First-principles data

- NbS3-I in P-1: HSE06+D3 unit cell volume 287.8 Å³, number of formula units Z 4
- Ag2HgSiTe4 in I-42m: r2SCANh unit cell volume (16 atoms) 502.9 Å³
- Gd3NbO7 in Pnma: r²SCAN unit cell volume 602.4 Å³, number of atoms in the cell 44
- YPd2Bi in Pm-3m: GGA-PBEsol unit cell volume (16 atoms) 328.8 Å³